Computed values

When glassy Ge–S (29 at.% Ge and 71 at.% S) is calculated with r²SCAN+rVV10 (remark: a learned potential made the glass), the harmonic specific heat at 100 K is 0.282 kJ/(kg K), the harmonic specific heat at 150 K is 0.375 kJ/(kg K), the harmonic specific heat at 200 K is 0.435 kJ/(kg K), the harmonic specific heat at 250 K is 0.474 kJ/(kg K), the harmonic specific heat at 300 K is 0.499 kJ/(kg K) and the harmonic specific heat at 400 K is 0.527 kJ/(kg K).
When glassy SnInAlOx (Sn:In:Al = 69:24:7) is calculated with r²SCAN+rVV10 (remark: a learned potential made the glass), the harmonic specific heat at 500 K is 0.449 kJ/(kg K) and the harmonic specific heat at 600 K is 0.464 kJ/(kg K).
We ran r²SCAN+rVV10 on amorphous Ga46Zn37W17 oxide (remark: a learned potential made the glass) and found that its harmonic specific heat at 500 K is 0.504 kJ/(kg K) and its harmonic specific heat at 600 K is 0.522 kJ/(kg K).
When amorphous C58Si16N14H12 at 2.920 g/cm³ is calculated with r²SCAN+rVV10 (remark: a learned potential made the glass; the glass is under strong stress; the alloy has partly unmixed), the harmonic specific heat at 100 K is 0.126 kJ/(kg K), the harmonic specific heat at 150 K is 0.272 kJ/(kg K), the harmonic specific heat at 200 K is 0.428 kJ/(kg K), the harmonic specific heat at 250 K is 0.581 kJ/(kg K), the harmonic specific heat at 300 K is 0.725 kJ/(kg K) and the harmonic specific heat at 400 K is 0.968 kJ/(kg K).
When glassy Sn-In-Ga-O (cation ratio Sn:In:Ga = 65:28:7) is calculated with r²SCAN+rVV10 (remark: a learned potential made the glass), the harmonic specific heat at 500 K is 0.440 kJ/(kg K) and the harmonic specific heat at 600 K is 0.454 kJ/(kg K).
We ran r²SCAN+rVV10 on glassy ZrTaLuOx (Zr:Ta:Lu = 53:40:7) (remark: a learned potential made the glass) and found that its harmonic specific heat at 100 K is 0.147 kJ/(kg K), its harmonic specific heat at 150 K is 0.221 kJ/(kg K), its harmonic specific heat at 200 K is 0.279 kJ/(kg K), its harmonic specific heat at 250 K is 0.322 kJ/(kg K), its harmonic specific heat at 300 K is 0.354 kJ/(kg K) and its harmonic specific heat at 400 K is 0.395 kJ/(kg K).
We ran r²SCAN+rVV10 on amorphous Zn62Ga38 oxide (remark: a learned potential made the glass) and found that its harmonic specific heat at 500 K is 0.573 kJ/(kg K) and its harmonic specific heat at 600 K is 0.590 kJ/(kg K).
When glassy titanium zirconium oxide (Zr/(Ti+Zr) = 0.29) is calculated with r²SCAN+rVV10 (remark: a learned potential made the glass), the harmonic specific heat at 100 K is 0.211 kJ/(kg K), the harmonic specific heat at 150 K is 0.346 kJ/(kg K), the harmonic specific heat at 200 K is 0.453 kJ/(kg K), the harmonic specific heat at 250 K is 0.534 kJ/(kg K), the harmonic specific heat at 300 K is 0.593 kJ/(kg K) and the harmonic specific heat at 400 K is 0.670 kJ/(kg K).
When amorphous Zn57Si22Sn21 oxide is calculated with r²SCAN+rVV10 (remark: a learned potential made the glass), the harmonic specific heat at 100 K is 0.216 kJ/(kg K), the harmonic specific heat at 150 K is 0.312 kJ/(kg K), the harmonic specific heat at 200 K is 0.387 kJ/(kg K), the harmonic specific heat at 250 K is 0.444 kJ/(kg K), the harmonic specific heat at 300 K is 0.487 kJ/(kg K) and the harmonic specific heat at 400 K is 0.545 kJ/(kg K).
We ran r²SCAN+rVV10 on glassy InSnWMgOx (In:Sn:W:Mg = 69:19:7:5) (remark: a learned potential made the glass) and found that its harmonic specific heat at 100 K is 0.163 kJ/(kg K), its harmonic specific heat at 150 K is 0.236 kJ/(kg K), its harmonic specific heat at 200 K is 0.292 kJ/(kg K), its harmonic specific heat at 250 K is 0.333 kJ/(kg K), its harmonic specific heat at 300 K is 0.363 kJ/(kg K) and its harmonic specific heat at 400 K is 0.401 kJ/(kg K).
When amorphous Si52H48 at 2.115 g/cm³ is calculated with r²SCAN+rVV10 (remark: a learned potential made the glass), the harmonic specific heat at 500 K is 1.20 kJ/(kg K) and the harmonic specific heat at 600 K is 1.27 kJ/(kg K).
We ran r2SCAN on melt-quenched amorphous Ni–Pt (72 at.% Ni and 28 at.% Pt) (remark: a learned potential made the glass) and found that its harmonic specific heat at 100 K is 0.163 kJ/(kg K), its harmonic specific heat at 150 K is 0.205 kJ/(kg K), its harmonic specific heat at 200 K is 0.225 kJ/(kg K), its harmonic specific heat at 250 K is 0.236 kJ/(kg K), its harmonic specific heat at 300 K is 0.242 kJ/(kg K) and its harmonic specific heat at 400 K is 0.248 kJ/(kg K).